Simulation summary

Formula; Space group; Functional; Result
Ge2SiAs3; C2/m; r2SCAN+rVV10; "energy above hull (E_hull) 7 meV per atom; cohesive energy 3.75 eV per atom; density 4.71 g cm⁻³"
Ce2Tl3NaSe6; C2/m; r2SCAN+rVV10; "energy above hull (E_hull) 6 meV per atom; cohesive energy 4.06 eV per atom; density 6.57 g cm⁻³; formation energy E_f calculated with spin–orbit coupling (SOC) -1.270 eV per atom"